DFT results

compound  symmetry  method  result
Mg2BeTe3  Cc  PBEsol+D3(BJ)  unit cell volume 674.1 Å³; number of atoms in the cell 24
HfV2C3  P-3m1  GGA-PBEsol  conventional cell volume 59.15 Å³; number of formula units Z 1
Al2B2As3P  Pm  PET-OMat-S (machine-learned potential)  conventional cell volume 141.3 Å³; number of formula units Z 1
SnBi2Te4  Fmmm  PET-OMAD-S (machine-learned potential)  cell volume V (Z = 4) 949.8 Å³; volume per atom 33.92 Å³
In5GaN6  P31m  PET-OMAD-S (machine-learned potential)  volume of the unit cell 177.1 Å³; number of formula units Z 1; volume per atom 14.76 Å³
Mg24IrMo6ReN32  Cm  r²SCANh  cell volume V 1629 Å³; number of atoms in the cell 128
Cd3SeTe2  I4/mmm  WC  unit-cell volume 311.3 Å³; number of atoms in the cell 12; volume per atom 25.94 Å³
FeAs  P4/nmm  r²SCAN  unit cell volume (Z = 2) 84.20 Å³